Calculated properties

Calculations on hexagonal Re4Zr9B (P6_3/mmc) with DFT (r2SCAN) yield a bandgap calculated with spin–orbit coupling (SOC) of 0.00 eV.